DFT results

monoclinic GaCuO3 in C2/c by r2SCAN meta-GGA → total spin moment per formula unit 0.00 μB
palmierite-type Nb2Ba3O8 in R-3m by r2SCANh → total spin moment per formula unit 0.00 μB
orthorhombic GaP2 in Cmc21 by r2SCAN meta-GGA → total spin moment per formula unit 0.00 μB
orthorhombic Mg4SrSb in Cmcm by GGA-PBEsol → total spin moment per formula unit 0.00 μB
monoclinic Re6BeCu2Te3S8 in C2/c by r2SCAN meta-GGA → total spin moment per formula unit 0.00 μB
orthorhombic W4B3 in Imm2 by GGA-PBEsol → total spin moment per formula unit 0.00 μB
tetragonal cesium silver bismuth iodide in I4/m by r2SCAN+rVV10 → total spin moment per formula unit 0.00 μB
cubic Co4IrNb in F-43m by r2SCAN+rVV10 → total spin moment per formula unit 7.45 μB
tetragonal Sn2Al3LaSr2O12 in I41/acd by r2SCAN+rVV10 → total spin moment per formula unit 0.00 μB
CoAgAl2 in P4/mmm by GGA-PBE (remark: other calculations of this phase find no net moment) → total spin moment per formula unit 0.52 μB
orthorhombic AgCuGeO3 in Pmm2 by GGA-PBE → total spin moment per formula unit 0.14 μB
beta-tin tungstate by r2SCAN meta-GGA → total spin moment per formula unit 0.00 μB